Task: estimate the r2SCAN meta-GGA result for BaSrPdAg (space group F-43m).
Answer: first-neighbor distance r(Ba–Ag) 3.37 Å, first-neighbor distance r(Ba–Pd) 3.37 Å and first-neighbor distance r(Sr–Pd) 3.37 Å

Q: What does r²SCAN shifted to the HSE06 gap give for Na2Sr7Al6F34 (space group C2/m)?
A: The refractive index n (λ → ∞) is 1.43, the electronic dielectric constant is 2.04, the RI at 589 nm is 1.43, the long-wavelength birefringence is 0.007, the birefringence at a wavelength of 589 nm is 0.008 and the Abbe number is 120.

Task: estimate the r²SCAN+rVV10 result for In2GeTe4 (space group I-42m).
Answer: reflectance at 450 nm 39 %, reflectance at 550 nm 36 %, reflectance at 633 nm 35 % and reflectance at 650 nm 34 %

Q: What does BEEF-vdW give for Co4Pd4PtCu4 (space group I4/m)?
A: The density of states within about 0.4 eV of the Fermi energy is 0.975 states/eV per atom, the spin polarization around the Fermi energy is -65.80 % and the largest atomic spin magnetic moment is 1.846 μB.